Simulation summary

MoReS4 [P-6m2] was studied in rev-vdW-DF2, where its unit cell volume (6 atoms) equals 106.0 Å³.